Computed values

Calculations on Cr2Si [No. 157] with r²SCAN yield a unit-cell volume (Z = 3) of 118.9 Å³.